First-principles data

Within r²SCAN, monoclinic TiZrCa2O6 (P21/c) is found to have a phonon cut-off frequency ν_max of 789 1/cm, an average phonon frequency ⟨ω⟩ of 335 1/cm, a Debye temperature from the first moment of the phonon density of states of 643 K, a max. phononic bandgap width of 192 1/cm, an energy of zero-point lattice vibrations of 62.3 meV/atom and a specific heat capacity at constant volume cV (T = 298 K) of 0.626 J/g·K.

orthorhombic PtNa3H4 (Cmcm) was studied in r²SCAN, where its phonon cut-off frequency ν_max equals 2052 1/cm, its average phonon frequency ⟨ω⟩ equals 579 1/cm, its Debye temperature from the first moment of the phonon density of states equals 1111 K, its max. phononic bandgap width equals 730 1/cm, its energy of zero-point lattice vibrations equals 107.7 meV/atom and its specific heat capacity at constant volume cV (T = 298 K) equals 0.488 J/g·K.

ferruccite (sodium fluoroborate) (Cmcm) was studied in r²SCAN, where its phonon cut-off frequency ν_max equals 1182 1/cm, its highest Γ-point LO phonon wavenumber equals 1182 1/cm, its average phonon frequency ⟨ω⟩ equals 414 1/cm, its Debye temperature from the first moment of the phonon density of states equals 795 K, its max. phononic bandgap width equals 237 1/cm and its energy of zero-point lattice vibrations equals 77.0 meV/atom.

cubic ReTeS (F-43m) was studied in r²SCAN (remark: may be too low, without LO-TO splitting), where its phonon cut-off frequency ν_max equals 455 1/cm.

monoclinic CrBiSe3 (P21/m) was studied in r2SCAN+rVV10 (remark: may be too low, without LO-TO splitting), where its phonon cut-off frequency ν_max equals 261 1/cm.

Within r2SCAN+rVV10, Pd2Te3 (P-3m1) is found to have a phonon cut-off frequency ν_max of 174 1/cm, an average phonon frequency ⟨ω⟩ of 111 1/cm, a Debye temperature from the first moment of the phonon density of states of 213 K, a max. phononic bandgap width of 0 1/cm, an energy of zero-point lattice vibrations of 20.7 meV/atom and a specific heat capacity at constant volume cV (T = 298 K) of 0.204 J/g·K.

SnV4S8 (F-43m) was studied in r²SCAN (remark: may be too low, without LO-TO splitting), where its phonon cut-off frequency ν_max equals 418 1/cm.

Within r2SCAN+rVV10, monoclinic TlCs5Cl6 (C2/m) is found to have a phonon cut-off frequency ν_max of 165 1/cm, a highest Γ-point LO phonon wavenumber of 165 1/cm, an average phonon frequency ⟨ω⟩ of 81 1/cm, a Debye temperature from the first moment of the phonon density of states of 154 K, a max. phononic bandgap width of 16 1/cm and an energy of zero-point lattice vibrations of 15.0 meV/atom.

tetragonal ZrBa2Te2S2 (I4/mmm) was studied in r2SCAN+rVV10 (remark: may be too low, without LO-TO splitting), where its phonon cut-off frequency ν_max equals 425 1/cm.

triclinic Au2AgF12 (P-1) was studied in r2SCAN+rVV10, where its phonon cut-off frequency ν_max equals 672 1/cm, its highest Γ-point LO phonon wavenumber equals 671 1/cm, its average phonon frequency ⟨ω⟩ equals 292 1/cm, its Debye temperature from the first moment of the phonon density of states equals 560 K, its max. phononic bandgap width equals 134 1/cm and its energy of zero-point lattice vibrations equals 54.3 meV/atom.

Within r²SCAN, hexagonal LaBaSi4N7 (P63mc) is found to have a phonon cut-off frequency ν_max of 1069 1/cm, a highest Γ-point LO phonon wavenumber of 1069 1/cm, an average phonon frequency ⟨ω⟩ of 481 1/cm, a Debye temperature from the first moment of the phonon density of states of 922 K, a max. phononic bandgap width of 41 1/cm and an energy of zero-point lattice vibrations of 89.4 meV/atom.

Within r²SCAN, BaNiNpS3 (Cmcm) (remark: may be too low, without LO-TO splitting) is found to have a phonon cut-off frequency ν_max of 325 1/cm.

Sr2GaAlSe5 (Cmc21) was studied in r2SCAN+rVV10, where its phonon cut-off frequency ν_max equals 356 1/cm, its highest Γ-point LO phonon wavenumber equals 355 1/cm, its average phonon frequency ⟨ω⟩ equals 148 1/cm, its Debye temperature from the first moment of the phonon density of states equals 284 K, its max. phononic bandgap width equals 7 1/cm and its energy of zero-point lattice vibrations equals 27.5 meV/atom.

Within r²SCAN, orthorhombic Nb2BN (Cmcm) is found to have a phonon cut-off frequency ν_max of 740 1/cm, an average phonon frequency ⟨ω⟩ of 380 1/cm, a Debye temperature from the first moment of the phonon density of states of 728 K, a max. phononic bandgap width of 82 1/cm, an energy of zero-point lattice vibrations of 70.6 meV/atom and a specific heat capacity at constant volume cV (T = 298 K) of 0.353 J/g·K.

SrZn(SeO4)2 (R-3) was studied in r²SCAN, where its phonon cut-off frequency ν_max equals 918 1/cm, its highest Γ-point LO phonon wavenumber equals 915 1/cm, its average phonon frequency ⟨ω⟩ equals 375 1/cm, its Debye temperature from the first moment of the phonon density of states equals 718 K, its max. phononic bandgap width equals 350 1/cm and its energy of zero-point lattice vibrations equals 69.7 meV/atom.

Within r²SCAN, orthorhombic RuMg2Na2H8 (Pbam) is found to have a phonon cut-off frequency ν_max of 1929 1/cm, an average phonon frequency ⟨ω⟩ of 703 1/cm, a Debye temperature from the first moment of the phonon density of states of 1348 K, a max. phononic bandgap width of 301 1/cm, an energy of zero-point lattice vibrations of 130.7 meV/atom and a specific heat capacity at constant volume cV (T = 298 K) of 0.859 J/g·K.

Within r²SCAN, monoclinic Er3SmS6 (P21/m) is found to have a phonon cut-off frequency ν_max of 358 1/cm, a highest Γ-point LO phonon wavenumber of 358 1/cm, an average phonon frequency ⟨ω⟩ of 186 1/cm, a Debye temperature from the first moment of the phonon density of states of 357 K, a max. phononic bandgap width of 11 1/cm and an energy of zero-point lattice vibrations of 34.6 meV/atom.

Within r²SCAN, orthorhombic BiCa2Na3O6 (Fddd) is found to have a phonon cut-off frequency ν_max of 561 1/cm, a highest Γ-point LO phonon wavenumber of 561 1/cm, an average phonon frequency ⟨ω⟩ of 289 1/cm, a Debye temperature from the first moment of the phonon density of states of 554 K, a max. phononic bandgap width of 15 1/cm and an energy of zero-point lattice vibrations of 53.7 meV/atom.

Ca2MnInO5 (P21) was studied in r2SCAN+U, where its phonon cut-off frequency ν_max equals 682 1/cm, its highest Γ-point LO phonon wavenumber equals 678 1/cm, its average phonon frequency ⟨ω⟩ equals 314 1/cm, its Debye temperature from the first moment of the phonon density of states equals 603 K, its max. phononic bandgap width equals 0 1/cm and its energy of zero-point lattice vibrations equals 58.4 meV/atom.

Within r²SCAN, beta-Cu4BaS3 (remark: has imaginary modes; may be too low, without LO-TO splitting) is found to have a phonon cut-off frequency ν_max of 332 1/cm.

Within r²SCAN, rhombohedral LiNbF6 (lithium hexafluoroniobate) (R-3) is found to have a phonon cut-off frequency ν_max of 716 1/cm, a highest Γ-point LO phonon wavenumber of 716 1/cm, an average phonon frequency ⟨ω⟩ of 300 1/cm, a Debye temperature from the first moment of the phonon density of states of 576 K, a max. phononic bandgap width of 144 1/cm and an energy of zero-point lattice vibrations of 55.9 meV/atom.

Within r2SCAN+rVV10, Rb2PtCl6 (Fm-3m) is found to have a phonon cut-off frequency ν_max of 344 1/cm, an average phonon frequency ⟨ω⟩ of 157 1/cm, a Debye temperature from the first moment of the phonon density of states of 302 K, a max. phononic bandgap width of 124 1/cm, an energy of zero-point lattice vibrations of 29.2 meV/atom and a specific heat capacity at constant volume cV (T = 298 K) of 0.364 J/g·K.

triclinic VAg2BaSeS3 (P1) was studied in r²SCAN (remark: may be too low, without LO-TO splitting), where its phonon cut-off frequency ν_max equals 451 1/cm.

monoclinic RbB3N2H12 (P21/c) was studied in r²SCAN, where its phonon cut-off frequency ν_max equals 3469 1/cm, its average phonon frequency ⟨ω⟩ equals 1190 1/cm, its Debye temperature from the first moment of the phonon density of states equals 2282 K, its max. phononic bandgap width equals 959 1/cm, its energy of zero-point lattice vibrations equals 221.2 meV/atom and its specific heat capacity at constant volume cV (T = 298 K) equals 1.01 J/g·K.